Calculated properties

At the r2SCAN level, K_i diffusion in 3C-SiC (singly positive, unpaired electrons: 2) (remark: If the spin changes on the way, to 0 unpaired electrons, the barrier in r2SCAN could be as low as 1.42 eV; If the spin changes on the way, to 0 unpaired electrons, the barrier in HSE06 could be as low as 1.24 eV; this method missed its lab check) shows an activation energy for 3D migration of 1.58 eV.

At the RPA+ on r2SCAN's orbitals level, Ga migration by the interstitial mechanism in InP (zinc-blende, charge +3) shows an activation energy for 3D migration of 1.40 eV.